DFT results

Al4CO4 [Cmc21], +0.5% uniaxial strain along [001]
functional: MACE-MPA-0 (machine-learned potential)
energy relative to the unstrained cell: 0.149 meV/atom
uniaxial stress, positive in tension: 0.764 GPa

NaZn4As3 [R-3m, No. 166], +1.6% uniaxial strain along [11-20]
functional: PET-OMat-S (machine-learned potential)
energy relative to the unstrained cell: 1.156 meV/atom
uniaxial stress, positive in tension: 1.063 GPa

Ge3Si3C2 [Pmm2, No. 25], -1.2% uniaxial strain along [001]
functional: GFN1-xTB (tight binding)
energy relative to the unstrained cell: 0.759 meV/atom
uniaxial stress, positive in tension: -1.411 GPa

AuAlS2 [C2/c, No. 15], +1.5% biaxial strain in the (001) plane, other dimensions held
functional: PBEsol+D3
energy relative to the unstrained cell: 6.240 meV/atom
mean in-plane stress, positive in tension: 3.651 GPa

Y3GaO6 [Cmc2_1, No. 36], +1.6% uniaxial strain along [100]
functional: DFT-r2SCAN
energy relative to the unstrained cell: 2.212 meV/atom
uniaxial stress, positive in tension: 3.550 GPa

La2SbSe [Fd-3m], -1.2% biaxial strain in the (001) plane
functional: PET-MAD-S 1.6 (machine-learned potential)
energy relative to the unstrained cell: 4.701 meV/atom
mean in-plane stress, positive in tension: -2.036 GPa

BaAg2SnSe3Te [P1], -3% biaxial strain in the (001) plane
functional: DFT-PBEsol
energy relative to the unstrained cell: 7.793 meV/atom
mean in-plane stress, positive in tension: -1.464 GPa

In2Ga3P4As [Cm, No. 8], +1% uniaxial strain along [100]
functional: GFN1-xTB (tight binding)
energy relative to the unstrained cell: 0.759 meV/atom
uniaxial stress, positive in tension: 1.026 GPa